r2SCAN+U run on Bi2CoPdO6 in P21/c, monoclinic finished: Neel temperature = 21 K, mean field temperature = 26 K, Curie Weiss temperature = -14 K, magnon bandwidth = 5.7 meV, fastest magnon speed = 2.7 km/s, slowest magnon speed = 1.6 km/s
r2SCAN+U run on MnPtF6 in R-3, rhombohedral finished: Neel temperature = 17 K, mean field temperature = 22 K, Curie Weiss temperature = -24 K, magnon bandwidth = 2.5 meV, fastest magnon speed = 1.6 km/s
r2SCAN+U run on BiNiB3O7 in Aem2, orthorhombic finished: Neel temperature = 14 K, mean field temperature = 20 K, Curie Weiss temperature = -20 K, magnon bandwidth = 5.2 meV, fastest magnon speed = 3.4 km/s, slowest magnon speed = 1.8 km/s
r2SCAN+U run on BaMo2O2(P2O7)2 in P21/c finished: Neel temperature = 0.90 K, mean field temperature = 2.6 K, Curie Weiss temperature = -1.6 K, magnon bandwidth = 1.6 meV, fastest magnon speed = 1.0 km/s
r2SCAN+U run on Ag2NiGaF7 weberite finished: Neel temperature = 14 K, mean field temperature = 30 K, Curie Weiss temperature = -30 K, magnon bandwidth = 7.9 meV, fastest magnon speed = 4.0 km/s, slowest magnon speed = 1.7 km/s